Calculated properties

BiGaO₂S in P4mm, holes in the valence band; r2SCAN with spin–orbit coupling; absolute Seebeck coefficient S(T = 900 K) at doping level N = 1e+18 cm⁻³ 813 μV/K; absolute Seebeck coefficient S(T = 900 K) at doping level N = 1e+19 cm⁻³ 615 μV/K; absolute Seebeck coefficient S(T = 900 K) at doping level N = 1e+20 cm⁻³ 418 μV/K; absolute Seebeck coefficient S(T = 900 K) at doping level N = 1e+21 cm⁻³ 231 μV/K
Na₂Cu₂Si₄O₁₁·2H₂O in P1̄; DFT (r2SCAN); C44 21.5 GPa; C55 44.5 GPa; C66 46.8 GPa; C14 4.2 GPa; C15 -17.6 GPa; C16 1.7 GPa
Pr₂Ti₃O₉ in P3̄c1, ion: Cu, by: interstitial, directions: 1; r2SCAN (on a learned potential's structures, which DFT didn't relax again where its forces were small, with any size correction from that potential's own relaxations); diffusion barrier of interstitial copper along the most favourable path 4.16 eV
CdTe (cadmium telluride); DFT (PBEsol); bulk modulus 41 GPa; vs measured: bulk modulus = 43.7 GPa